monoclinic BiSr4I5 (C2/m), missing strontium atom, Wyckoff 4i, at 0.17 0 0.11 in direct coordinates by r²SCAN+rVV10 with HSE06 band edges (remark: further charges may be stable) => E_ZPL (electron capture, initial charge -1) 0.90 eV, E_rel (e⁻ capture at q = -1) 0.38 eV, mean energy of the phonons coupled to electron capture by a center of charge -1 15 meV, lower bound on the electron–phonon coupling strength (Huang–Rhys S) for electron capture at defect charge -1 24.9, classical electron capture barrier ΔEb (initial charge -1) 0.18 eV, PL peak position for radiative electron capture by the -1 charge state 0.52 eV